HSE06 predicts that spinel ZnGa2O4 has a Δn at 193 nm (HSE06 bands) of 0.000 and a HSE06 refractive index at 193 nm of 2.07.